First-principles data

formula, space group, method, unit-cell volume (Z = 1) [Å³]
Sc4PS3, Pm-3m, DFT (r2SCAN), 143.4